Computed values

NaLiScO$_2$F (P3m1, no. 156)
functional: r²SCAN
unit-cell volume (Z = 1): 64.02 Å³

B1 indium monophosphide
functional: r²SCAN
unit-cell volume: 165.9 Å³
number of atoms in the cell: 8
volume per atom: 20.74 Å³

BaPd$_2$Sb$_2$ (I4/mmm, no. 139)
functional: MACE-MPA-0 (machine-learned potential)
unit-cell volume (Z = 2): 254.5 Å³
volume per atom: 25.45 Å³

MgZnTe2 (Pmc21)
functional: r2SCAN+D3(BJ)-ATM
unit-cell volume: 245.9 Å³
number of formula units Z: 2
volume per atom: 30.73 Å³

Sr$_2$FeTaO$_6$ (P4/mmm, no. 123)
functional: SevenNet-l3i5 (machine-learned potential)
unit-cell volume: 130.8 Å³
number of formula units Z: 1
volume per atom: 13.08 Å³

V$_4$P (Pm-3m, no. 221)
functional: GGA-PBEsol
remark: doubtful
unit-cell volume: 76.02 Å³
number of atoms in the cell: 5

InAlS$_2$ (C2/c, no. 15)
functional: r²SCAN
unit-cell volume: 1628 Å³
number of formula units Z: 16

NiMnSb2O6 (R3)
functional: GGA-PBE
unit-cell volume (hexagonal axes, Z = 3): 366.6 Å³
volume per atom: 12.22 Å³

Lu$_2$YAlO$_6$ (R-3, no. 148)
functional: GGA-PBEsol
unit-cell volume (hexagonal axes, 30 atoms): 366.3 Å³

Cr$_6$Al$_2$GaC$_3$ (C2/m, no. 12)
functional: MACE-MPA-0 (machine-learned potential)
unit-cell volume: 265.0 Å³
number of formula units Z: 2

ThTa$_3$Ni$_2$ (P6/mmm, no. 191)
functional: r²SCAN
unit-cell volume (6 atoms): 113.8 Å³
volume per atom: 18.97 Å³

VZrTa$_2$Ge$_2$ (I4mm, no. 107)
functional: r²SCAN
unit-cell volume (Z = 2): 209.8 Å³
volume per atom: 17.48 Å³